First-principles data

Calculations on I4/mmm Sm<sub>2</sub>O<sub>2</sub>Te(103)/Fd-3m Ge(110) with r2SCAN+rVV10 yield a work of separation (WoS) of 0.979 J/m², a shortest interatomic distance across the interface of 1.96 angstrom and a potential step due to the interface dipole of -1.36 eV.

With MACE-MPA-0 (machine-learned potential), we obtain for Hf2 O1 Se1 [No. 160] a formation enthalpy of -1.63 eV/atom.

Calculations on Pd3PtAl3Ge [R3] with DFT-r2SCAN yield a 450 nm reflectance of 49 %, a 550 nm reflectance of 55 %, a 633 nm reflectance of 57 % and a 650 nm reflectance of 56 %.

Calculations on Fe3 Ni13 [No. 187] with PBEsol+DMFT at 600 K with a fixed double counting yield a percentage of magnetic-ion-derived states at the poorer edge of the DMFT gap E<sub>g</sub>, reported as 0 if E<sub>g</sub> is zero or set by a wide band of 0.00 % and a DMFT lasting moment m averaged over the Fe sites of 2.54 Bohr magnetons.